Simulation summary

- KCdCl2Br [P4/mmm]: r2SCANh cell volume (Z = 1) 147.6 Å³, volume per atom 29.52 Å³
- RuRh4Ti5 [P4/mmm, tetragonal]: optB88-vdW cell volume (Z = 1) 148.2 Å³
- TaW [Cmmm]: PET-OMat-S (machine-learned potential) cell volume (4 atoms) 68.29 Å³
- Co3AgRu3 [I4mm]: PET-OMat-S (machine-learned potential) cell volume (Z = 2) 184.5 Å³